Computed values

Compound; Symmetry; Functional; Remark; Total magnetic moment per formula unit [μB]
SnYLaBaOS; No. 63; r2SCAN+rVV10; the magnetic order is undecided; 0.50